Calculated properties

With r²SCAN + SOC, we obtain for electrons in calcium zinc phosphide Ca$_2$ZnP$_2$ in Cmc2$_1$ a peak τ-scaled power factor σS²/τ at room temperature of 8.4 ×10¹⁰ W/(m K² s), a peak τ-scaled power factor σS²/τ at 600 K of 22 ×10¹⁰ W/(m K² s) and a peak τ-scaled power factor σS²/τ at 900 K of 37 ×10¹⁰ W/(m K² s).

Calculations on electrons in AlZnAsS in R3m with r²SCAN + SOC yield a peak τ-scaled power factor σS²/τ at room temperature of 2.5 ×10¹⁰ W/(m K² s), a peak τ-scaled power factor σS²/τ at 600 K of 11 ×10¹⁰ W/(m K² s) and a peak τ-scaled power factor σS²/τ at 900 K of 27 ×10¹⁰ W/(m K² s).

With HSE06 + SOC, we obtain for electrons in Ag2BO2F in Cmcm a peak τ-scaled power factor σS²/τ at room temperature of 3.9 ×10¹⁰ W/(m K² s), a peak τ-scaled power factor σS²/τ at 600 K of 11 ×10¹⁰ W/(m K² s) and a peak τ-scaled power factor σS²/τ at 900 K of 20 ×10¹⁰ W/(m K² s).

With HSE06 + SOC, we obtain for holes in hafnium zirconium platinum antimonide HfZr$_2$Pt$_4$Sb$_4$ in I$\bar{4}$2m a peak τ-scaled power factor σS²/τ at room temperature of 13 ×10¹⁰ W/(m K² s), a peak τ-scaled power factor σS²/τ at 600 K of 34 ×10¹⁰ W/(m K² s) and a peak τ-scaled power factor σS²/τ at 900 K of 49 ×10¹⁰ W/(m K² s).

Calculations on holes in IrAsSe in Pca2$_1$ with r²SCAN + SOC yield a peak τ-scaled power factor σS²/τ at room temperature of 23 ×10¹⁰ W/(m K² s), a peak τ-scaled power factor σS²/τ at 600 K of 46 ×10¹⁰ W/(m K² s) and a peak τ-scaled power factor σS²/τ at 900 K of 62 ×10¹⁰ W/(m K² s).

Calculations on electrons in indium titanium oxide In$_2$TiO$_5$ in Cmcm with r²SCAN + SOC yield a peak τ-scaled power factor σS²/τ at room temperature of 7.0 ×10¹⁰ W/(m K² s), a peak τ-scaled power factor σS²/τ at 600 K of 17 ×10¹⁰ W/(m K² s) and a peak τ-scaled power factor σS²/τ at 900 K of 24 ×10¹⁰ W/(m K² s).

With HSE06 + SOC, we obtain for holes in cesium copper oxide CsCuO in Cmcm a peak τ-scaled power factor σS²/τ at room temperature of 17 ×10¹⁰ W/(m K² s), a peak τ-scaled power factor σS²/τ at 600 K of 42 ×10¹⁰ W/(m K² s) and a peak τ-scaled power factor σS²/τ at 900 K of 60 ×10¹⁰ W/(m K² s).

With r²SCAN + SOC, we obtain for holes in Be3N2 in Ia-3 a peak τ-scaled power factor σS²/τ at room temperature of 23 ×10¹⁰ W/(m K² s), a peak τ-scaled power factor σS²/τ at 600 K of 59 ×10¹⁰ W/(m K² s) and a peak τ-scaled power factor σS²/τ at 900 K of 89 ×10¹⁰ W/(m K² s).